## tetragonal BaCu2S2, -0.75% uniaxial strain along [110]
vdW-DF-cx results
wavenumber of the lowest-lying optical phonon at the Brillouin zone centre (negative if imaginary): 81.48 cm-1

## MgAl2O4 spinel [Fd-3m], Pr on Mg's site
r2SCAN with HSE06 band edges results
remark: further charges may be stable
300 K emission peak width (FWHM) for capture of a VBM hole by the 0 charge state: 0.73 eV

## orthorhombic CrAu8In2 [Immm, orthorhombic]
DFT (r2SCAN) results
electron occupation of the 3d subshell per chromium atom: 5.0
normalized first moment of the occupied Cr 3d projected density of states about EF: -1.51 eV
electron occupation of the 5d subshell per gold atom: 9.7
normalized first moment of the occupied Au 5d projected density of states about EF: -4.57 eV
electron occupation of the 5s subshell per indium atom: 1.3
normalized first moment of the occupied In 5s projected density of states about EF: -6.22 eV

## orthorhombic NiSBr [Pmmn, orthorhombic]
hybrid DFT (HSE06) results
largest magnitude of the magnetisation integrated over one Ni-centred atomic sphere: 0.89 μ_B
largest magnitude of the magnetisation integrated over one S-centred atomic sphere: 0.10 μ_B

## ZnGa2O4(110)/cubic CdSe(110) interface
r2SCAN+rVV10 results
ideal work of separation: 0.963 J m⁻²
shortest nearest-neighbor distance across the interface: 2.25 angstrom
interface dipole potential step ΔV: 0.254 eV

## monoclinic Ag4HgGe2S7 [Cc, monoclinic], V(Ag), site 4a at 0.21 0.31 0.07
DD-RSH-CAM results
(1+/1-) level relative to the valence band maximum: 0.80 eV
(1+/1-) level's depth below the conduction band minimum: 1.23 eV

## RbLiCoBr4 [P21/m]
r2SCAN+U+rVV10 results
magnetic moment per atom: 0.00 μ_B/atom

## beta-gallium sesquioxide [C2/m, monoclinic], +1.5% biaxial strain in the (010) plane
DFT-PBEsol results
wavenumber of the lowest-lying optical phonon at the Brillouin zone centre (negative if imaginary): 105.8 cm-1
κl,avg (300 K): 15.20 W/(m·K)
direction-averaged lattice contribution to the thermal conductivity at 300 K with every element isotopically pure: 15.33 W/(m·K)
experimental value: unstrained Ga2O3 (β, C2/m): thermal conductivity = 21 W/(m K)